Within r2SCAN meta-GGA, a (001) slab of B4SiTa3 (space group #47) is found to have a r²SCAN adsorption energy E_ads of molecularly adsorbed H2O of -0.16 eV.
Within r2SCAN meta-GGA, a (011) slab of GaGe3Ir4 (space group #6) is found to have a r²SCAN adsorption energy E_ads of molecularly adsorbed H2O of -0.61 eV.
Within r2SCAN meta-GGA, a (010) slab of GeNb3Te6 (space group #62) is found to have a r²SCAN adsorption energy E_ads of molecularly adsorbed H2O of -0.10 eV.
Within r2SCAN meta-GGA, a (111) slab of B6Fe3Ni20 (space group #225) is found to have a r²SCAN adsorption energy E_ads of molecularly adsorbed H2O of -0.71 eV.